Computed values

| crystal | symmetry | theory | result |
|---|---|---|---|
| GaIr2BaGe | I4mm, tetragonal | DFT (r2SCAN) | unscreened plasma frequency 3.78 eV; r.m.s. Fermi speed 5.64 ×10⁵ m/s; ρ_0 × λ 20.5 ×10⁻¹⁶ Ω m²; plasma frequency along the direction where it is lowest 3.06 eV; largest principal plasma frequency 4.91 eV; ρλ along the most favorable axis 12.3 ×10⁻¹⁶ Ω m² |
| La6SbAs2Se3 | C2/m | r2SCAN+rVV10 | unscreened plasma frequency 3.60 eV; r.m.s. Fermi speed 6.11 ×10⁵ m/s; ρ_0 × λ 24.2 ×10⁻¹⁶ Ω m²; plasma frequency along the direction where it is lowest 3.37 eV; largest principal plasma frequency 3.87 eV; ρλ along the most favorable axis 21.5 ×10⁻¹⁶ Ω m² |
| Ti5Hf5Ge6 | Amm2, orthorhombic | DFT (r2SCAN) | unscreened plasma frequency 2.47 eV; r.m.s. Fermi speed 3.04 ×10⁵ m/s; ρ_0 × λ 25.7 ×10⁻¹⁶ Ω m²; plasma frequency along the direction where it is lowest 2.23 eV; largest principal plasma frequency 2.91 eV; ρλ along the most favorable axis 18.4 ×10⁻¹⁶ Ω m² |
| Bi3La | Cmcm, orthorhombic | r2SCAN+rVV10 | unscreened plasma frequency 5.53 eV; r.m.s. Fermi speed 8.15 ×10⁵ m/s; ρ_0 × λ 14.6 ×10⁻¹⁶ Ω m²; plasma frequency along the direction where it is lowest 4.17 eV; largest principal plasma frequency 6.41 eV; ρλ along the most favorable axis 11.7 ×10⁻¹⁶ Ω m² |
| PtAu3Zn8 | Fmmm | DFT (r2SCAN) | unscreened plasma frequency 7.24 eV; r.m.s. Fermi speed 10.3 ×10⁵ m/s; ρ_0 × λ 10.6 ×10⁻¹⁶ Ω m²; plasma frequency along the direction where it is lowest 6.26 eV; largest principal plasma frequency 7.81 eV; ρλ along the most favorable axis 9.33 ×10⁻¹⁶ Ω m² |
| InPdEr | P-62m, hexagonal | DFT (r2SCAN) | unscreened plasma frequency 3.78 eV; r.m.s. Fermi speed 3.87 ×10⁵ m/s; ρ_0 × λ 16.2 ×10⁻¹⁶ Ω m²; plasma frequency along the direction where it is lowest 2.92 eV; largest principal plasma frequency 5.09 eV; ρλ along the most favorable axis 9.47 ×10⁻¹⁶ Ω m² |
| Sr2Ge2Si | C2/m | DFT (r2SCAN) | unscreened plasma frequency 2.23 eV; r.m.s. Fermi speed 4.11 ×10⁵ m/s; ρ_0 × λ 45.5 ×10⁻¹⁶ Ω m²; plasma frequency along the direction where it is lowest 1.54 eV; largest principal plasma frequency 3.02 eV; ρλ along the most favorable axis 28.8 ×10⁻¹⁶ Ω m² |
| PtNbSi | Pnma, orthorhombic | DFT (r2SCAN) | unscreened plasma frequency 2.85 eV; r.m.s. Fermi speed 3.10 ×10⁵ m/s; ρ_0 × λ 20.3 ×10⁻¹⁶ Ω m²; plasma frequency along the direction where it is lowest 2.54 eV; largest principal plasma frequency 3.04 eV; ρλ along the most favorable axis 17.7 ×10⁻¹⁶ Ω m² |
| Al2CaSr2Ge2 | Immm, orthorhombic | DFT (r2SCAN) | unscreened plasma frequency 2.34 eV; r.m.s. Fermi speed 4.51 ×10⁵ m/s; ρ_0 × λ 43.1 ×10⁻¹⁶ Ω m²; plasma frequency along the direction where it is lowest 0.77 eV; largest principal plasma frequency 2.89 eV; ρλ along the most favorable axis 25.6 ×10⁻¹⁶ Ω m² |
| Nb2Zn | P42/mnm | DFT (r2SCAN) | unscreened plasma frequency 2.48 eV; r.m.s. Fermi speed 2.20 ×10⁵ m/s; ρ_0 × λ 19.9 ×10⁻¹⁶ Ω m²; plasma frequency along the direction where it is lowest 2.22 eV; largest principal plasma frequency 2.94 eV; ρλ along the most favorable axis 17.0 ×10⁻¹⁶ Ω m² |
| Mo2CrIr5 | Amm2 | DFT (r2SCAN) | unscreened plasma frequency 3.66 eV; r.m.s. Fermi speed 3.38 ×10⁵ m/s; ρ_0 × λ 14.4 ×10⁻¹⁶ Ω m²; plasma frequency along the direction where it is lowest 2.52 eV; largest principal plasma frequency 4.11 eV; ρλ along the most favorable axis 11.4 ×10⁻¹⁶ Ω m² |
| CoZrHf | Fddd, orthorhombic | DFT (r2SCAN) | unscreened plasma frequency 2.22 eV; r.m.s. Fermi speed 1.87 ×10⁵ m/s; ρ_0 × λ 20.5 ×10⁻¹⁶ Ω m²; plasma frequency along the direction where it is lowest 2.04 eV; largest principal plasma frequency 2.49 eV; ρλ along the most favorable axis 17.1 ×10⁻¹⁶ Ω m² |
| Al8Ca3 | Immm, orthorhombic | DFT (r2SCAN) | unscreened plasma frequency 4.43 eV; r.m.s. Fermi speed 7.01 ×10⁵ m/s; ρ_0 × λ 18.5 ×10⁻¹⁶ Ω m²; plasma frequency along the direction where it is lowest 2.45 eV; largest principal plasma frequency 5.81 eV; ρλ along the most favorable axis 11.3 ×10⁻¹⁶ Ω m² |
| InRhCe | P-62m, hexagonal | DFT (r2SCAN) | unscreened plasma frequency 2.48 eV; r.m.s. Fermi speed 1.86 ×10⁵ m/s; ρ_0 × λ 21.0 ×10⁻¹⁶ Ω m²; plasma frequency along the direction where it is lowest 2.21 eV; largest principal plasma frequency 2.96 eV; ρλ along the most favorable axis 14.9 ×10⁻¹⁶ Ω m² |
| In2Y4O | I4/mmm, tetragonal | DFT (r2SCAN) | unscreened plasma frequency 1.43 eV; r.m.s. Fermi speed 3.61 ×10⁵ m/s; ρ_0 × λ 91.5 ×10⁻¹⁶ Ω m²; plasma frequency along the direction where it is lowest 1.39 eV; largest principal plasma frequency 1.52 eV; ρλ along the most favorable axis 87.8 ×10⁻¹⁶ Ω m² |
| ScTiN | Pnma | DFT (r2SCAN) | unscreened plasma frequency 2.75 eV; r.m.s. Fermi speed 2.85 ×10⁵ m/s; ρ_0 × λ 19.8 ×10⁻¹⁶ Ω m²; plasma frequency along the direction where it is lowest 0.74 eV; largest principal plasma frequency 3.55 eV; ρλ along the most favorable axis 12.3 ×10⁻¹⁶ Ω m² |
| Au5Mn3 | P4/mmm, tetragonal | DFT (r2SCAN) | unscreened plasma frequency 5.15 eV; r.m.s. Fermi speed 7.23 ×10⁵ m/s; ρ_0 × λ 14.1 ×10⁻¹⁶ Ω m²; plasma frequency along the direction where it is lowest 3.51 eV; largest principal plasma frequency 5.80 eV; ρλ along the most favorable axis 11.5 ×10⁻¹⁶ Ω m² |
| Bi3Sc4Sb | P2/c, monoclinic | r2SCAN+rVV10 | unscreened plasma frequency 2.45 eV; r.m.s. Fermi speed 6.28 ×10⁵ m/s; ρ_0 × λ 53.6 ×10⁻¹⁶ Ω m²; plasma frequency along the direction where it is lowest 2.39 eV; largest principal plasma frequency 2.56 eV; ρλ along the most favorable axis 49.4 ×10⁻¹⁶ Ω m² |
| Ni9Hf2Ca | R-3m, rhombohedral | DFT (r2SCAN) | unscreened plasma frequency 2.72 eV; r.m.s. Fermi speed 2.23 ×10⁵ m/s; ρ_0 × λ 17.1 ×10⁻¹⁶ Ω m²; plasma frequency along the direction where it is lowest 2.36 eV; largest principal plasma frequency 2.88 eV; ρλ along the most favorable axis 15.8 ×10⁻¹⁶ Ω m² |
| Au2RhCa8 | C2/m, monoclinic | DFT (r2SCAN) | unscreened plasma frequency 2.89 eV; r.m.s. Fermi speed 3.25 ×10⁵ m/s; ρ_0 × λ 21.2 ×10⁻¹⁶ Ω m²; plasma frequency along the direction where it is lowest 2.58 eV; largest principal plasma frequency 3.04 eV; ρλ along the most favorable axis 19.5 ×10⁻¹⁶ Ω m² |
| PtIrRuNb | Pmmm, orthorhombic | DFT (r2SCAN) | unscreened plasma frequency 5.57 eV; r.m.s. Fermi speed 6.81 ×10⁵ m/s; ρ_0 × λ 11.3 ×10⁻¹⁶ Ω m²; plasma frequency along the direction where it is lowest 5.09 eV; largest principal plasma frequency 6.10 eV; ρλ along the most favorable axis 9.32 ×10⁻¹⁶ Ω m² |
| Al2IrZr6 | P-62m, hexagonal | DFT (r2SCAN) | unscreened plasma frequency 3.82 eV; r.m.s. Fermi speed 3.20 ×10⁵ m/s; ρ_0 × λ 11.8 ×10⁻¹⁶ Ω m²; plasma frequency along the direction where it is lowest 2.54 eV; largest principal plasma frequency 5.55 eV; ρλ along the most favorable axis 6.56 ×10⁻¹⁶ Ω m² |
| SnLa4As2 | I-42d, tetragonal | r2SCAN+rVV10 | unscreened plasma frequency 1.83 eV; r.m.s. Fermi speed 2.05 ×10⁵ m/s; ρ_0 × λ 32.5 ×10⁻¹⁶ Ω m²; plasma frequency along the direction where it is lowest 1.69 eV; largest principal plasma frequency 2.07 eV; ρλ along the most favorable axis 26.6 ×10⁻¹⁶ Ω m² |
| Ni4YAs2 | P42/mnm, tetragonal | DFT (r2SCAN) | unscreened plasma frequency 2.83 eV; r.m.s. Fermi speed 2.48 ×10⁵ m/s; ρ_0 × λ 17.2 ×10⁻¹⁶ Ω m²; plasma frequency along the direction where it is lowest 2.42 eV; largest principal plasma frequency 3.51 eV; ρλ along the most favorable axis 12.0 ×10⁻¹⁶ Ω m² |
| PtLaSi | P-6m2, hexagonal | DFT (r2SCAN) | unscreened plasma frequency 4.41 eV; r.m.s. Fermi speed 5.11 ×10⁵ m/s; ρ_0 × λ 14.4 ×10⁻¹⁶ Ω m²; plasma frequency along the direction where it is lowest 2.23 eV; largest principal plasma frequency 5.16 eV; ρλ along the most favorable axis 10.9 ×10⁻¹⁶ Ω m² |
| SnFeHf | P-62m, hexagonal | DFT (r2SCAN) | unscreened plasma frequency 1.84 eV; r.m.s. Fermi speed 2.62 ×10⁵ m/s; ρ_0 × λ 41.1 ×10⁻¹⁶ Ω m²; plasma frequency along the direction where it is lowest 1.13 eV; largest principal plasma frequency 2.76 eV; ρλ along the most favorable axis 19.5 ×10⁻¹⁶ Ω m² |
| Zn2AgSrGe | Imm2, orthorhombic | DFT (r2SCAN) | unscreened plasma frequency 5.31 eV; r.m.s. Fermi speed 8.36 ×10⁵ m/s; ρ_0 × λ 15.3 ×10⁻¹⁶ Ω m²; plasma frequency along the direction where it is lowest 4.63 eV; largest principal plasma frequency 6.42 eV; ρλ along the most favorable axis 12.3 ×10⁻¹⁶ Ω m² |
| Sn2In3Sr2 | C2/m, monoclinic | DFT (r2SCAN) | unscreened plasma frequency 3.63 eV; r.m.s. Fermi speed 7.39 ×10⁵ m/s; ρ_0 × λ 29.0 ×10⁻¹⁶ Ω m²; plasma frequency along the direction where it is lowest 2.19 eV; largest principal plasma frequency 4.42 eV; ρλ along the most favorable axis 20.9 ×10⁻¹⁶ Ω m² |
| Zr5IrCu4 | P4/mmm | DFT (r2SCAN) | unscreened plasma frequency 3.25 eV; r.m.s. Fermi speed 3.44 ×10⁵ m/s; ρ_0 × λ 17.3 ×10⁻¹⁶ Ω m²; plasma frequency along the direction where it is lowest 1.17 eV; largest principal plasma frequency 3.89 eV; ρλ along the most favorable axis 12.2 ×10⁻¹⁶ Ω m² |
| GaHfRh2 | Fm-3m, cubic | DFT (r2SCAN) | unscreened plasma frequency 4.52 eV; r.m.s. Fermi speed 4.22 ×10⁵ m/s; ρ_0 × λ 11.1 ×10⁻¹⁶ Ω m²; spin polarization of the current 21 % |
| AlIr2Mg2 | Immm, orthorhombic | DFT (r2SCAN) | unscreened plasma frequency 4.41 eV; r.m.s. Fermi speed 6.14 ×10⁵ m/s; ρ_0 × λ 16.7 ×10⁻¹⁶ Ω m²; plasma frequency along the direction where it is lowest 3.51 eV; largest principal plasma frequency 5.45 eV; ρλ along the most favorable axis 13.1 ×10⁻¹⁶ Ω m² |
| Au4ZnGa | Cmc21 | DFT (r2SCAN) | unscreened plasma frequency 5.44 eV; r.m.s. Fermi speed 9.02 ×10⁵ m/s; ρ_0 × λ 16.0 ×10⁻¹⁶ Ω m²; plasma frequency along the direction where it is lowest 5.10 eV; largest principal plasma frequency 5.81 eV; ρλ along the most favorable axis 14.4 ×10⁻¹⁶ Ω m² |